First-principles data

Y2Cu2O5 (I4_1/amd); r2SCAN+U; volume of the unit cell (Z = 4) 484.9 Å³